Calculated properties

MnZnGe (I4/mmm)
functional: HSE06
remark: other calculations of this phase find no net moment
magnetic moment: 3.77 μB per formula unit

rhodium ruthenium sulfide RhRuS₄ (P2₁/c, #14)
functional: r2SCAN
magnetic moment: 0.00 μB per formula unit

Co4Ag5Sn3 (P3m1)
functional: PBEsol
remark: another spin order may be lower
net moment per formula unit: 4.23 μB

GdCo2In (Pmma)
functional: r2SCAN
magnetic moment: 0.00 μB per formula unit